Computed values

Compound  Symmetry  Theory  Remark  Magnetic moment [μB/formula unit]
GaGeBr  Cmcm, No. 63  r2SCAN  -  0.00
V2Si  I422, No. 97  r2SCAN  -  0.00
Cu6SnSi2S9  Cc, No. 9  r2SCAN  -  0.00
Bi2MnTe4 (manganese bismuth telluride)  R-3m, No. 166  HSEsol  in its own antiferromagnetic order  0.00